Calculated properties

Calculations on the (101̄0) surface of Zr₃CoAl₃Sn₂ (space group P6̄2m) (18.1 Å film) with MACE-MPA-0 (machine-learned potential) yield a surface formation energy of 1.20 J/m^2. With PBEsol+U, we obtain for the (001) surface of ZnMoO4 (space group P2/c) (7.3 Å film) (remark: doubtful: it includes the strain energy of another functional's geometry) a surface formation energy of 1.04 J/m^2. Calculations on the (0001) surface of O3-sodium titanium disulfide (space group R3̄m) (top layer half a plane of Na, then S) with r²SCAN yield a surface formation energy of 0.74 J/m^2. Calculations on the (101̄0) surface of BaCaAg₂Sb₂ (space group P3̄m1) (top layer AgSb, then BaCa) with r2SCAN+rVV10 yield a surface formation energy of 1.00 J/m^2. With r²SCAN, we obtain for the (112) surface of Mn6FeRh (space group P4/mmm) a surface formation energy of 2.14 J/m^2. Calculations on the (001) surface of Cu2GaAlSe4 (space group I-42m) (ending in half a plane of Cu over 2 Se) with r²SCAN yield a surface formation energy of 0.36 J/m^2. Calculations on the (011̄4) surface of Cd₃Te₂S (space group P3m1) with r2SCAN+rVV10 yield a surface formation energy of 0.37 J/m^2. Calculations on the (101) surface of MoSi2-type Ti2Pd (space group I4/mmm) (5.9 Å film) with AM05 (remark: doubtful: it includes the strain energy of another functional's geometry) yield a surface formation energy of 2.38 J/m^2. With r²SCAN, we obtain for the (010) surface of Ag₂HgGeSeTe₃ (space group Cm) (4.4 Å film) a surface formation energy of 0.33 J/m^2. With r²SCAN, we obtain for the (101) surface of lanthanum copper oxytelluride (space group P4/nmm) a surface formation energy of 0.65 J/m^2. With r²SCAN, we obtain for the (140) surface of Mn₃RuIr₂Si₃ (space group Amm2) a surface formation energy of 1.97 J/m^2. Calculations on the (011) surface of SrCu₂Ga₅ (space group Immm) (top layer half a plane of Sr, then Ga) with r²SCAN yield a surface formation energy of 1.02 J/m^2. With rVV10, we obtain for the (100) surface of PdPtGe (space group I-4m2) (7.9 Å film) (remark: doubtful: it includes the strain energy of another functional's geometry) a surface formation energy of 1.34 J/m^2. Calculations on the (201) surface of CaAc₂Ge₂ (space group P4/mbm) with r2SCAN+rVV10 yield a surface formation energy of 1.09 J/m^2. Calculations on the (100) surface of Bi₂CdSe₄ (space group Fd3̄m) with r²SCAN yield a surface formation energy of 0.26 J/m^2. With r²SCAN, we obtain for the (110) surface of LaNi₂GeSb (space group P4/nmm) (6.4 Å film) a surface formation energy of 1.26 J/m^2. With PBEsol, we obtain for the (112̄0) surface of MgSi₁₀C₁₀ (space group R3m) a surface formation energy of 3.02 J/m^2. Calculations on the (41-50) surface of KVCl6 (space group R-3) with r2SCAN+rVV10 yield a surface formation energy of 0.17 J/m^2. Calculations on the (010) surface of Sc₂Hf₃Pt₃Cu₂Sn₅ (space group C2) with r²SCAN (remark: may be polar) yield a surface formation energy of 1.75 J/m^2. With HSE06, we obtain for the (010) surface of Cs₂SrZn₂Se₄ (space group C2/m) (8.5 Å film) a surface formation energy of 0.41 J/m^2. With r²SCAN, we obtain for the (115) surface of HfTa₂ReOsB₂ (space group Amm2) a surface formation energy of 3.32 J/m^2. With r²SCAN, we obtain for the (101) surface of silver metaphosphate (space group P2₁/c) a surface formation energy of 0.24 J/m^2. Calculations on the (100) surface of V₅Mo₇ (space group C2/m) (6.5 Å film) with r²SCAN yield a surface formation energy of 3.11 J/m^2. With r²SCAN, we obtain for the (0001) surface of HfNi₃ (space group R3̄m) (top layer Hf, then 3 Ni) a surface formation energy of 2.39 J/m^2. Calculations on the (210) surface of LiCuFeSnS₄ (space group Pc) with r²SCAN (remark: may be polar) yield a surface formation energy of 0.45 J/m^2. Calculations on the (116) surface of MnSn₄ (space group I4/mmm) with r2SCAN+rVV10 yield a surface formation energy of 0.81 J/m^2. With PBEsol, we obtain for the (0001) surface of tantalum hemicarbide (space group P6₃mc) a surface formation energy of 2.86 J/m^2. Calculations on the (001) surface of Ag₂VF₆ (space group P4₂/mnm) (top layer Ag, then 2 F) with r2SCAN+U yield a surface formation energy of 0.29 J/m^2. Calculations on the (001) surface of Ag₃Cl₂F (space group I4/mmm) with r²SCAN yield a surface formation energy of 0.08 J/m^2. With r²SCAN, we obtain for the (100) surface of KLiYF5 (space group P21/c) (ending in KF over F) a surface formation energy of 0.45 J/m^2. Calculations on the (110) surface of HfTiNbSi₆ (space group Imm2) (9.1 Å film) with r²SCAN yield a surface formation energy of 1.54 J/m^2. Calculations on the (331) surface of TaFeAs (space group F4̄3m) (no spin) with r²SCAN (remark: may be polar) yield a surface formation energy of 2.47 J/m^2.